Computed values

NbCoSn (space group F-43m); r2SCAN+rVV10; electrons' distance to the next band at their edge: 0.10 eV; holes' least distance to the next band, among the states near their edge: 0.00 eV; hole mass in the lightest direction: 1.19 mₑ; hole mass in the heaviest direction: 1.19 mₑ; distance from the holes' edge to the other spin's: 0.00 eV; holes' distance to the next band at their edge: 0.00 eV